Simulation summary

## ZnBe3I4Br4 (C2)
r2SCAN+rVV10, averaged at 300 K results
average hole effective mass: 3.71 m_0

## ThSeS (Pnma)
a calculation of effective masses (r2SCAN on HSE06's structure, without spin-orbit coupling) results
average hole effective mass: 0.56 m_0
electron density-of-states effective mass: 0.56 m_0
minimum directional electron effective mass: 0.54 m_0
m*_e along the heaviest axis: 0.60 m_0
energy separation to the next conduction band at the CBM: 0.95 eV
r2SCAN DOS effective mass of holes: 0.56 m_0

## Tl2MgHfS4 (I-42m)
r2SCAN+rVV10, averaged at 300 K results
average hole effective mass: 0.73 m_0

## CsSb2I7 (Fmm2)
r2SCAN+rVV10, averaged at 300 K results
average hole effective mass: 0.42 m_0